Simulation summary

r2SCAN predicts that Y2Cu3Zn8Al6 (R-3m) has a ΔH_f of -0.33 eV atom⁻¹.

r2SCAN+U predicts that CoAu2InO6 (C2/c) has a ΔH_f of -0.85 eV atom⁻¹.

r2SCAN+rVV10 predicts that K2U2Se5 (Cmce) has a ΔH_f of -1.57 eV atom⁻¹.

r2SCAN gives Sr2Pt3Cu (R-3m) a ΔH_f of -0.78 eV atom⁻¹.